Computed values

When CaMg2Ni2 (space group I4/mmm) is calculated with DFT (PBEsol), the unit cell volume is 185.8 Å³ and the number of formula units Z is 2.
We ran r²SCAN+D3(BJ) on BeHg3S2Te2 (space group Cm) and found that its volume of the conventional unit cell (Z = 2) is 429.2 Å³.
We ran DFT (r2SCAN) on CaMg2Zn6 (space group Immm) and found that its volume of the unit cell is 330.3 Å³ and its number of atoms in the cell is 18.
When Pb2CdS3 (space group P-3m1) is calculated with MACE-MPA-0 (machine-learned potential), the unit cell volume (6 atoms) is 148.8 Å³.
When Ba3YSb2O9 (space group P-3m1) is calculated with DFT (r2SCAN), the unit-cell volume is 452.7 Å³ and the number of formula units Z is 2.
We ran DFT (r2SCAN) on AgSn2Se3 (space group Immm) and found that its conventional cell volume (Z = 2) is 293.3 Å³.
When α-gallium phosphate is calculated with DFT (PBE), the unit-cell volume is 244.7 Å³ and the number of formula units Z is 3.
We ran DFT (PBEsol) on AlB12C2 (space group R-3m) and found that its unit cell volume (hexagonal axes) is 344.9 Å³ and its number of formula units Z is 3.
When YSc2AlN4 (space group Pmmm) is calculated with DFT (r2SCAN), the conventional cell volume (Z = 1) is 91.99 Å³.
When MgZn5S6 (space group P3m1) is calculated with MACE-MPA-0+D3(BJ) (machine-learned potential), the volume of the unit cell (12 atoms) is 239.6 Å³.
We ran DFT (PBEsol) on CsRbBa2P2 (space group P-4m2) and found that its volume of the unit cell is 231.0 Å³ and its number of formula units Z is 1.
When Cu5Ge (space group C2/m) is calculated with DFT (r2SCAN), the conventional cell volume (Z = 2) is 144.4 Å³.
We ran revTPSS on zircon-type hafnium silicate and found that its cell volume V (24 atoms) is 260.0 Å³.
When Zr2TiAu (space group P4/mmm) is calculated with AM05, the unit cell volume is 77.37 Å³ and the number of atoms in the cell is 4.
When Y4MnS7 (space group Cm) is calculated with DFT (r2SCAN), the volume of the conventional unit cell is 529.0 Å³ and the number of atoms in the cell is 24.
When Ba8Sr2Mg (space group C2/m) is calculated with DFT (r2SCAN), the volume of the unit cell (22 atoms) is 1324 Å³ and the volume per atom is 60.16 Å³.
When BaAg2CdSb2 (space group R-3m) is calculated with r²SCAN+rVV10, the unit cell volume (hexagonal axes, 36 atoms) is 992.9 Å³.
We ran DFT (r2SCAN) on Y5Ru4Zn (space group P4/mmm) and found that its unit cell volume (10 atoms) is 202.0 Å³ and its volume per atom is 20.20 Å³.
When MgWO4 (space group P21/c) is calculated with hybrid DFT (HSE06), the unit-cell volume is 643.8 Å³ and the number of formula units Z is 4.
We ran hybrid DFT (HSE06) on Mg5S2SeTe2 (space group Cm) and found that its conventional cell volume is 546.6 Å³, its number of formula units Z is 2 and its volume per atom is 27.33 Å³.
We ran DFT (PBEsol) on LaZnGa2 (space group R-3m) and found that its unit cell volume (hexagonal axes) is 252.0 Å³ and its number of formula units Z is 3.
We ran DFT (r2SCAN) on In2GaP2As (space group Immm) and found that its unit-cell volume is 241.5 Å³, its number of formula units Z is 2 and its volume per atom is 20.12 Å³.
When Sr2PbS3 (space group P-3m1) is calculated with PET-OMat-S (machine-learned potential), the unit cell volume is 166.3 Å³ and the number of atoms in the cell is 6.
We ran DFT (r2SCAN) on Ba2Rh3IrGe4 (space group P-4m2) and found that its cell volume V (10 atoms) is 213.6 Å³.